DFT results

With r2SCAN+rVV10, we obtain for a CaMnO3(001)/CaCN2(01-12) stack a work of separation of 1.27 J/m², a shortest distance across of 2.28 Å and an interface dipole of 0.37 eV.

With HSE, we obtain for an Al_Hf-Ga_Hf pair in ordered Hf0.5Zr0.5O2 (Pc) (chemically ordered alloy) (remark: the host may rearrange around Al_Hf–Ga_Hf(0); shallow levels aren't counted) a highest stable charge of 0 e.